According to our DFT code (r2SCAN, Freysoldt), C-doped Al₁₂Ga₃₃In₃N₄₈ under −0.8% strain has a (+/−) transition level depth of -0.114 eV, a defect correlation energy U of 0.294 eV and a vertical ionization energy of the defect of 1.00 eV.
At the VASP (PBEsol, Makov-Payne) level, Sn-doped Al₃₆Ga₁₂N₄₈ under +1% strain shows a (+/−) transition level depth of 0.0409 eV, a defect correlation energy U of 0.0186 eV and a vertical ionization energy of the defect of 1.19 eV.